Computed values

SevenNet-0 (machine-learned potential) run on NbSi2C3 (P3m1) finished: unit-cell volume (12 atoms) = 140.6 Å³
r2SCAN+rVV10 run on Hf15N16 (P-3m1) finished: unit-cell volume = 366.1 Å³, number of formula units Z = 1
PBEsol run on TaNb3N4 (R-3m) finished: unit-cell volume (hexagonal axes) = 252.1 Å³, number of formula units Z = 3, volume per atom = 10.50 Å³
r2SCAN run on SrZrO3 (C2/m) finished: unit-cell volume (Z = 4) = 306.7 Å³
r2SCAN run on Pd2GeAs (Pmn2_1) finished: unit-cell volume = 133.1 Å³, number of formula units Z = 2
PBEsol run on Zr2Si3C5 (I-4m2) finished: unit-cell volume (Z = 2) = 249.7 Å³
r2SCAN+rVV10 run on TaCo6Si6 (P6/mmm) finished: unit-cell volume = 148.4 Å³, number of atoms in the cell = 13
PBE run on MgZnSe2 (P-4m2) finished: unit-cell volume = 100.7 Å³, number of formula units Z = 1, volume per atom = 25.18 Å³
rVV10 run on Pb3CdSSe3 (Imm2) finished: unit-cell volume = 450.4 Å³, number of formula units Z = 2, volume per atom = 28.15 Å³
HSE06 run on Au4Ag2Li2Cd (C2/m) finished: unit-cell volume (Z = 2) = 309.0 Å³
r2SCAN run on Y2Ag3Zn (Pmm2) finished: unit-cell volume (6 atoms) = 128.8 Å³, volume per atom = 21.46 Å³
r2SCAN run on TiFe2Co3 (Cmmm) finished: unit-cell volume (24 atoms) = 289.7 Å³
rigid-ion Morse (force field) run on MgCaO2 (R-3m) finished: unit-cell volume (hexagonal axes, 12 atoms) = 138.5 Å³
LAK run on Si7C (P-4m2) finished: unit-cell volume (Z = 1) = 141.1 Å³
LAK run on Ag (Fm-3m) finished: unit-cell volume (4 atoms) = 77.36 Å³
r2SCAN run on LaHfNO2 (I2_12_12_1) finished: unit-cell volume = 276.0 Å³, number of formula units Z = 4
r2SCAN+rVV10 run on Cs3NaNp3S8 (R-3m) finished: unit-cell volume (hexagonal axes, Z = 3) = 1375 Å³
r2SCAN run on CuGaC4P4 (P-43m) finished: unit-cell volume = 293.0 Å³, number of formula units Z = 1
PBEsol run on Ca2Nb2O7 (C2/m) finished: unit-cell volume = 347.8 Å³, number of formula units Z = 2, volume per atom = 15.81 Å³
SevenNet-0 (machine-learned potential) run on LaYNi4Ga2 (P-6m2) finished: unit-cell volume (Z = 1) = 139.4 Å³
PET-MAD-S 1.6 (machine-learned potential) run on Ba2ZnCu (P4/mmm) finished: unit-cell volume = 126.8 Å³, number of formula units Z = 1, volume per atom = 31.69 Å³
LDA run on rocksalt CsF (Fm-3m) finished: unit-cell volume (Z = 4) = 195.8 Å³
r2SCAN+rVV10 run on NaCaTa2N4 (R-3m) finished: unit-cell volume (hexagonal axes) = 284.2 Å³, number of atoms in the cell = 24
r2SCAN run on PbIn2O4 (Fd-3m) finished: unit-cell volume (56 atoms) = 853.4 Å³